Computed values

CaCuSi2 in P63/mmc; r2SCAN meta-GGA (remark: doubtful: the k-mesh, or the interpolation on it, may be too coarse); N(E) within ~0.2 eV of EF: 0.260 states/eV per atom